formula  space group  theory  remark  result
MgCd3  I4/mmm  r2SCAN+D3(BJ)  -  unit cell volume 165.5 Å³; number of atoms in the cell 8; volume per atom 20.69 Å³
beta-HgS  -  DFT (PBEsol)  -  conventional cell volume (Z = 4) 204.2 Å³; volume per atom 25.53 Å³
RuC4O4  #72  rVV10  -  unit cell volume 557.9 Å³; number of atoms in the cell 36; volume per atom 15.50 Å³
La2Sn3  P-1  r2SCAN meta-GGA  -  cell volume 605.8 Å³; number of formula units Z 4
InWN3  #15  r2SCAN meta-GGA  -  conventional cell volume 542.0 Å³; number of atoms in the cell 40; volume per atom 13.55 Å³
InAlS3  #169  r2SCAN meta-GGA  -  volume of the conventional unit cell 714.6 Å³; number of formula units Z 6
α-Zr  -  MEAM (force field)  -  unit-cell volume (2 atoms) 46.33 Å³
Sr2CaP4  Fdd2  MACE-MPA-0 (machine-learned potential)  -  unit cell volume (56 atoms) 1404 Å³
Sc4PdAu5  #123  r2SCAN meta-GGA  -  cell volume V (10 atoms) 185.2 Å³
GaInN2  #166  DFT-LDA  -  unit cell volume (hexagonal axes) 130.0 Å³; number of formula units Z 3; volume per atom 10.83 Å³
GaSbTe  #62  r2SCAN meta-GGA  -  cell volume 377.6 Å³; number of formula units Z 4; volume per atom 31.47 Å³
CsNaTeBr4Cl2  #5  r2SCAN meta-GGA  -  volume of the unit cell (18 atoms) 714.5 Å³; volume per atom 39.70 Å³
Mg2ZnHg4Te7  #160  r2SCAN meta-GGA  -  unit cell volume (hexagonal axes, 42 atoms) 1429 Å³
Cs5TlF6  C2/m  r2SCAN meta-GGA  -  unit cell volume 627.6 Å³; number of formula units Z 2
RuPtIr4Si6  #121  PET-OMat-S (machine-learned potential)  doubtful: it relaxed to a cell whose proportions differ from the given one's by over 8%  volume of the unit cell (24 atoms) 380.9 Å³
Bi3Nb12VO36  #1  r2SCAN meta-GGA  -  cell volume 668.7 Å³; number of formula units Z 1
rutile WO2  -  DFT (PBEsol)  -  conventional cell volume 65.77 Å³; number of atoms in the cell 6
NaNdZr2O6  #225  LAK  -  conventional cell volume (Z = 4) 570.6 Å³; volume per atom 14.26 Å³
Pb6S5  #12  DFT (PBEsol)  -  unit-cell volume (22 atoms) 587.9 Å³; volume per atom 26.72 Å³
AlGaO3  R32  DFT (PBEsol)  -  cell volume (hexagonal axes) 274.4 Å³; number of atoms in the cell 30
SrYIn  #62  r2SCAN meta-GGA  -  unit-cell volume 412.4 Å³; number of atoms in the cell 12
CuTiF6  P-1  r2SCAN+rVV10  -  cell volume 95.92 Å³; number of atoms in the cell 8; volume per atom 11.99 Å³
BaNiCu2  #166  SevenNet-0 (machine-learned potential)  -  unit cell volume (hexagonal axes) 253.5 Å³; number of formula units Z 3
RbMgRu4SiAs3  #139  r2SCAN meta-GGA  -  unit-cell volume 785.2 Å³; number of atoms in the cell 40; volume per atom 19.63 Å³
NiCuP2  #164  AM05  -  cell volume V 51.78 Å³; number of atoms in the cell 4; volume per atom 12.94 Å³
Mg2RhIn2  I4/mmm  r2SCAN meta-GGA  -  cell volume V 202.0 Å³; number of atoms in the cell 10
Li3MnH7  #8  r2SCAN meta-GGA  -  cell volume (22 atoms) 157.7 Å³
Pt2PbTe  #160  r2SCAN meta-GGA  -  volume of the unit cell (hexagonal axes) 286.2 Å³; number of formula units Z 3
La4Zn2O  #139  r2SCAN+rVV10  -  unit cell volume 371.8 Å³; number of formula units Z 2
In5P2Bi3  I-4m2  r2SCAN meta-GGA  -  cell volume V 658.7 Å³; number of atoms in the cell 20; volume per atom 32.94 Å³
Zr7Mo  #139  EAM (force field)  -  unit cell volume 350.2 Å³; number of formula units Z 2
ordered Hf0.5Ti0.5TaO4  #139  DFT (PBEsol)  -  unit cell volume 241.4 Å³; number of atoms in the cell 24